Computed values

C6H18F4O2P2Si [P21/c, No. 14]
functional: r2SCAN + SOC
hole-band spin splitting: 0.00 meV
spin-splitting coefficient α_VB: 0.00 eV Å
magnitude of the conduction-band spin splitting: 0.00 meV
linear spin-splitting coefficient of the conduction band: 0.00 eV Å

NdRhIn5 [P4/mmm, No. 123]
functional: DFT-r2SCAN
number of electrons in occupied 5p states per In atom: 1.9
centre of gravity of the occupied In 5p states with respect to the Fermi energy: -3.21 eV

NaAlPo2 [I4/mcm, No. 140]
functional: r2SCAN+rVV10 shifted to the HSE06 gap
computed absorption onset relative to the band gap: 0.51 eV
lowest photon energy with direct absorption coefficient α_dir ≥ 10 μm⁻¹: 2.54 eV
coefficient of direct absorption for 589 nm light: 2.6 per μm
ideal solar cell efficiency for a 0.5 μm thick absorber with direct absorption only: 17.8 %

Ca2YRh9 [R-3m]
functional: DFT-r2SCAN
DOS at E_F: 0.89 per eV per atom